DFT (PBEsol) predicts that Y4SnC2Bi in P-6m2 has a unit cell volume (Z = 1) of 175.5 Å³.
GFN1-xTB (tight binding) gives Ga2Al2P3As in Amm2 a unit cell volume of 352.6 Å³ and a number of formula units Z of 2.